DFT results

crystal & symmetry & functional & result \\
\hline
triclinic C12H13N3S & P-1 & r2SCAN+rVV10 & energy above the hull (EAH) 236 meV/atom; cohesive energy of the solid 4.82 eV atom⁻¹; mass per unit volume 1.40 g/cm^3 \\
ScInS3 & P21/m & r2SCAN+rVV10 & energy above the hull (EAH) 77 meV/atom; cohesive energy of the solid 4.63 eV atom⁻¹; mass per unit volume 3.47 g/cm^3 \\
tetragonal Mg14MnVO16 & P4/mmm & r2SCAN+U & energy above the hull (EAH) 20 meV/atom; mass per unit volume 3.84 g/cm^3 \\
triclinic C14H18N2OS & P-1 & r2SCAN+rVV10 & energy above the hull (EAH) 126 meV/atom; cohesive energy of the solid 4.75 eV atom⁻¹; mass per unit volume 1.37 g/cm^3 \\
monoclinic K2SrPbCl6 & P21/c & r2SCAN+rVV10 & energy above the hull (EAH) 40 meV/atom; cohesive energy of the solid 3.69 eV atom⁻¹; mass per unit volume 3.16 g/cm^3; DFT+SOC formation energy -2.177 eV atom⁻¹ \\
orthorhombic Rb5HCl4 & Immm & r2SCAN+rVV10 & energy above the hull (EAH) 13 meV/atom; cohesive energy of the solid 3.04 eV atom⁻¹; mass per unit volume 2.81 g/cm^3 \\
monoclinic C5H3AgN6 & P21/c & r2SCAN+rVV10 & energy above the hull (EAH) 315 meV/atom; cohesive energy of the solid 4.98 eV atom⁻¹; mass per unit volume 2.77 g/cm^3 \\
monoclinic Au2In2SeS3 & C2 & r2SCAN+rVV10 & energy above the hull (EAH) 128 meV/atom; cohesive energy of the solid 3.48 eV atom⁻¹; mass per unit volume 6.73 g/cm^3; DFT+SOC formation energy -0.365 eV atom⁻¹ \\
monoclinic C12H17NO4S & P21 & r2SCAN+rVV10 & energy above the hull (EAH) 212 meV/atom; cohesive energy of the solid 4.59 eV atom⁻¹; mass per unit volume 1.56 g/cm^3 \\
orthorhombic CaICl & Pnma & r2SCAN+rVV10 & energy above the hull (EAH) 21 meV/atom; cohesive energy of the solid 3.97 eV atom⁻¹; mass per unit volume 3.28 g/cm^3; DFT+SOC formation energy -2.298 eV atom⁻¹ \\
PdSeF6 & R-3 & r2SCAN & energy above the hull (EAH) 121 meV/atom; cohesive energy of the solid 3.02 eV atom⁻¹; mass per unit volume 4.45 g/cm^3 \\
monoclinic BaAsS3 & P21/c & r2SCAN+rVV10 & energy above the hull (EAH) 5 meV/atom; cohesive energy of the solid 4.08 eV atom⁻¹; mass per unit volume 3.77 g/cm^3 \\